Q: What does SevenNet-0 (machine-learned potential) give for monoclinic Pd3Si4 (C2/m)?
A: The V/N is 16 Å³/atom.

Q: What does r²SCAN give for hexagonal Zr2Mn3Ga (P6_3/mmc)?
A: The average Bader volume of Zr is 16.6 Å³, the average Bader volume of Mn is 16.5 Å³ and the average Bader volume of Ga is 19.2 Å³.